Computed values

Calculations on Tl3VCl6 [P21/c] with r²SCAN+U+rVV10 yield a VBM offset between the two spin channels of 0.53 eV and an energy of the other spin channel's band edge above the conduction band minimum of 1.12 eV.
Calculations on CeCs₃Pu₂Te₆ [C2/m] with r²SCAN+rVV10 yield a VBM offset between the two spin channels of 0.83 eV and an energy of the other spin channel's band edge above the conduction band minimum of 0.95 eV.
With r²SCAN+U, we obtain for double perovskite ErMoO₆Sr₂ a VBM offset between the two spin channels of 1.85 eV and an energy of the other spin channel's band edge above the conduction band minimum of 0.54 eV.
With r²SCAN+U+rVV10, we obtain for Br₆CsIrNi [P312] a VBM offset between the two spin channels of 0.01 eV and an energy of the other spin channel's band edge above the conduction band minimum of 0.23 eV.
Calculations on rubidium vanadium(III) diphosphate [P2₁/c] with r²SCAN+U yield a VBM offset between the two spin channels of 1.72 eV and an energy of the other spin channel's band edge above the conduction band minimum of 1.28 eV.
Calculations on Br₆InNpPb [P-31c] with r²SCAN+U yield a VBM offset between the two spin channels of 0.42 eV and an energy of the other spin channel's band edge above the conduction band minimum of 0.49 eV.
Calculations on Cl₁₂Mg₅Mn [C2/m] with r²SCAN+U+rVV10 yield a VBM offset between the two spin channels of 0.78 eV and an energy of the other spin channel's band edge above the conduction band minimum of 0.66 eV.
Calculations on Cs3VOF5 [I4mm] with r²SCAN+U yield a VBM offset between the two spin channels of 2.44 eV and an energy of the other spin channel's band edge above the conduction band minimum of 0.75 eV.
With r²SCAN, we obtain for F₈HgLaRb₂ [P-1] a VBM offset between the two spin channels of 0.29 eV and an energy of the other spin channel's band edge above the conduction band minimum of 3.68 eV.
With r²SCAN, we obtain for F₄LiZn [P2₁/c] a VBM offset between the two spin channels of 0.13 eV and an energy of the other spin channel's band edge above the conduction band minimum of 7.02 eV.
With r²SCAN+U+rVV10, we obtain for römerite (Fe₃(SO₄)₄·14H₂O) a VBM offset between the two spin channels of 1.71 eV and an energy of the other spin channel's band edge above the conduction band minimum of 3.39 eV.
With r²SCAN, we obtain for EuF₆NaRb₂ [I4/m] a VBM offset between the two spin channels of 2.07 eV and an energy of the other spin channel's band edge above the conduction band minimum of 3.72 eV.
With r²SCAN, we obtain for BEuNaO₃ [C2/m] a VBM offset between the two spin channels of 4.11 eV and an energy of the other spin channel's band edge above the conduction band minimum of 0.40 eV.
With r²SCAN+U+rVV10, we obtain for Cl₈In₃MnTl₃ [R-3m] a VBM offset between the two spin channels of 0.13 eV and an energy of the other spin channel's band edge above the conduction band minimum of 0.01 eV.
Calculations on Ag₂CsF₈Hf [C2/m] with r²SCAN yield a VBM offset between the two spin channels of 0.31 eV and an energy of the other spin channel's band edge above the conduction band minimum of 3.27 eV.
Calculations on CaMn2(P2O7)2 [P1] with r²SCAN+U yield a VBM offset between the two spin channels of 0.24 eV and an energy of the other spin channel's band edge above the conduction band minimum of 2.33 eV.
Calculations on Cr₂F₈Mn [I-42m] with r²SCAN+U yield a VBM offset between the two spin channels of 1.98 eV and an energy of the other spin channel's band edge above the conduction band minimum of 1.28 eV.
Calculations on AlCm₃TiS₇ [P6₃] with r²SCAN yield a VBM offset between the two spin channels of 1.63 eV and an energy of the other spin channel's band edge above the conduction band minimum of 0.16 eV.
With r²SCAN, we obtain for Ag₅F₁₂In₂ [C2/m] a VBM offset between the two spin channels of 0.02 eV and an energy of the other spin channel's band edge above the conduction band minimum of 1.14 eV.
With r²SCAN+U, we obtain for Cr₂O₈ScY [F222] a VBM offset between the two spin channels of 2.07 eV and an energy of the other spin channel's band edge above the conduction band minimum of 0.61 eV.
Calculations on CeHo₃S₆ [P2₁/m] with r²SCAN yield a VBM offset between the two spin channels of 0.84 eV and an energy of the other spin channel's band edge above the conduction band minimum of 0.13 eV.